## tetragonal Bi1 Ca1 K1 in P4/nmm
r²SCAN results
unit cell volume: 244.7 Å³
number of atoms in the cell: 6
volume per atom: 40.78 Å³

## Y16Hf15SbO56 in R-3m
r²SCAN results
unit cell volume (hexagonal axes, Z = 3): 3416 Å³